First-principles data

At the r²SCAN with independent particles and HSE06's gap level, Au<sub>5</sub>Na<sub>3</sub>K<sub>2</sub>H<sub>15</sub> (space group C2/m) shows a limiting solar efficiency of a film 50 nm thick of 24.6 %.